First-principles data

CuAgAl₂S₃Te [Cm]; HSE06; cell volume V 349.9 Å³; number of formula units Z 2
K₄Mn₃SnCl₁₂ [Im-3m]; r²SCAN+U+rVV10; unit cell volume 1077 Å³; number of atoms in the cell 40; volume per atom 26.92 Å³
LaYV2O8 [I-4m2]; PBEsol; volume of the conventional unit cell 336.8 Å³; number of atoms in the cell 24; volume per atom 14.03 Å³
Ni₈Ag [I4/mmm]; PBEsol; conventional cell volume (Z = 2) 199.3 Å³
AuGaSe₂ [R-3m]; r2SCAN; conventional cell volume (hexagonal axes, 12 atoms) 284.3 Å³
Pb₂ZrTcO₆ [P2₁/c]; r2SCAN; conventional cell volume (20 atoms) 268.0 Å³; volume per atom 13.40 Å³
Ga₃Se₄ [Cc]; r²SCAN+rVV10; unit cell volume (56 atoms) 1404 Å³
Hf₂GaSi₂ [C2/m]; r2SCAN; conventional cell volume (Z = 2) 166.8 Å³
CeMo₂Si₂C [P4/mmm]; r2SCAN; cell volume V (6 atoms) 95.34 Å³; volume per atom 15.89 Å³
GeTe₂O₈ [C2/m]; vdW-DF3-opt2; volume of the unit cell 281.2 Å³; number of atoms in the cell 22; volume per atom 12.78 Å³
calcium arsenide (Ca₃As₂) [R-3c]; r²SCAN+rVV10; unit cell volume (hexagonal axes, 30 atoms) 921.9 Å³
MoAg₂ [Immm]; EAM (force field); unit cell volume 103.8 Å³; number of atoms in the cell 6
Cs₂KSb [P6₃/mmc]; HSE06+D3; cell volume 372.8 Å³; number of formula units Z 2; volume per atom 46.60 Å³
In₃Al₂Sb₂As₃ [R3m]; PBEsol; volume of the conventional unit cell (hexagonal axes, 30 atoms) 854.7 Å³; volume per atom 28.49 Å³
Al5P2AsSb2 [R3m]; r2SCAN; unit cell volume (hexagonal axes) 731.3 Å³; number of formula units Z 3; volume per atom 24.38 Å³
magnesium iodide (MgI₂) [P6₃mc]; r²SCAN+D4; unit cell volume (6 atoms) 208.8 Å³
Mg₅ZnSe₅Te [P3]; PET-OMat-S (machine-learned potential); unit cell volume 330.1 Å³; number of formula units Z 1
SnGe₂SiO₈ [Cmmm]; r2SCAN; unit-cell volume (24 atoms) 230.9 Å³; volume per atom 9.622 Å³
GeSi₃ [P2/m]; revPBE; cell volume V 172.1 Å³; number of atoms in the cell 8; volume per atom 21.51 Å³
Na₃LiSr₂Se₄ [Cm]; HSE06; unit cell volume 537.9 Å³; number of formula units Z 2
Mg2LaTaO6 [R-3]; PBEsol; conventional cell volume (hexagonal axes, Z = 3) 383.1 Å³; volume per atom 12.77 Å³
CaGa₂Si₂ [P-3m1]; PBEsol; cell volume 102.1 Å³; number of atoms in the cell 5
CuPt-ordered Ga₂PAs; PET-OMat-S (machine-learned potential); cell volume (hexagonal axes) 267.6 Å³; number of formula units Z 3
In2Ga2AlAs5 [I-4m2]; PBEsol; conventional cell volume 495.7 Å³; number of formula units Z 2